Calculated properties

- IrPt₂Ni₂Si₄ (P3m1): MACE-MPA-0 (machine-learned potential) unit-cell volume (9 atoms) 135.1 Å³
- Nb5Mo3 (P4/mmm): r²SCAN+SOC unit-cell volume (Z = 1) 136.0 Å³
- Ag3Au2InSn2 (Pm): r²SCAN unit-cell volume (8 atoms) 165.9 Å³
- Cs₂LaBiSe₄ (P2/m): r²SCAN unit-cell volume 283.3 Å³, number of atoms in the cell 8, volume per atom 35.42 Å³
- AgInTe2 (R3m): GGA-PBEsol unit-cell volume (hexagonal axes, Z = 3) 397.4 Å³
- InAgO (Cmme): GGA-PBEsol unit-cell volume (Z = 4) 213.6 Å³
- NaCl-type neodymium(III) nitride: revPBE+D3 unit-cell volume (8 atoms) 134.4 Å³
- NiAs-type AlAs (P63/mmc): mBEEF unit-cell volume (4 atoms) 71.19 Å³, volume per atom 17.80 Å³
- Mg₁₅Rh₃Cu₂Hg (C2/m): r²SCAN unit-cell volume 809.6 Å³, number of formula units Z 2
- LaAlCrS4 (I4/mcm): r²SCAN+rVV10 unit-cell volume 647.4 Å³, number of atoms in the cell 28
- SnPbSSe (P3m1): GGA-PBEsol unit-cell volume (4 atoms) 106.8 Å³
- PrCd₂Sn (P4/mmm): r²SCAN+rVV10 unit-cell volume (Z = 1) 100.2 Å³
- TaNiGe (P6₃mc): LDA unit-cell volume (6 atoms) 83.41 Å³
- NaAlGe (P4/nmm): PBE+D3 unit-cell volume (Z = 2) 123.4 Å³, volume per atom 20.56 Å³
- ZrMo₂N₃ (Immm): WC unit-cell volume (Z = 2) 127.7 Å³, volume per atom 10.64 Å³
- CdGePAs (P1): PET-OMAD-S (machine-learned potential) unit-cell volume 375.9 Å³, number of atoms in the cell 16, volume per atom 23.49 Å³
- Ti2HfNi (P4/mmm): r²SCAN unit-cell volume (4 atoms) 65.33 Å³
- CsAuCl₂ (Pa3̄): r²SCAN unit-cell volume (16 atoms) 619.8 Å³
- CoTaO₄ (I4₁md): r²SCAN unit-cell volume (24 atoms) 245.5 Å³, volume per atom 10.23 Å³
- SrZn2P2 (I4/mmm): r²SCAN+D4 unit-cell volume 197.6 Å³, number of formula units Z 2
- Na₂PbP₄O₁₂ (P4/nbm): r²SCAN unit-cell volume (38 atoms) 491.3 Å³
- ZrVN₂ (P3m1): GGA-PBEsol unit-cell volume 121.3 Å³, number of atoms in the cell 12
- GaAl₃N₄ (P3m1): r²SCAN unit-cell volume (8 atoms) 85.20 Å³
- Y₄PS₃ (Pm3̄m): r²SCAN unit-cell volume (8 atoms) 172.2 Å³, volume per atom 21.52 Å³